First-principles data

LaMnRuC2 [I-4m2] by DFT-r2SCAN → bulk modulus 147 GPa
orthorhombic SrBi2Ta2O9 (110) with a hexagonal Tc (10-10) overlayer by r2SCAN+rVV10 (remark: this method failed a lab check: work of separation) → work of separation 1.98 J/m²